Computed values

Q: What does r2SCAN+rVV10 give for C3H2CuN7 in P21/c?
A: The in-plane electron mass is 11 m_0, the m*_DOS (electrons) is 7.2 m_0, the effective density of states in the conduction band at 300 K is 4.9e+20 cm⁻³, the energy of the next conduction band above the lowest one is 0.00 eV, the effective mass of holes is 16 m_0 and the hole effective mass parallel to the layers is 11 m_0.

Task: estimate the r2SCAN+rVV10 result for C₃₄H₃₀N₂NiO₁₂ in P1̄.
Answer: in-plane electron mass 4.9 m_0, m*_DOS (electrons) 4.8 m_0, effective density of states in the conduction band at 300 K 2.6e+20 cm⁻³, energy difference from the first conduction band to the next with the same spin 0.42 eV, energy separation to the opposite-spin conduction band minimum 0.02 eV and effective mass of holes 37 m_0

Task: estimate the r2SCAN+rVV10 result for BiICl₄ in C2/c.
Answer: in-plane electron mass 1.1 m_0, m*_DOS (electrons) 4.7 m_0, effective density of states in the conduction band at 300 K 2.6e+20 cm⁻³, energy of the next conduction band above the lowest one 0.00 eV, effective mass of holes 2.7 m_0 and hole effective mass parallel to the layers 2.7 m_0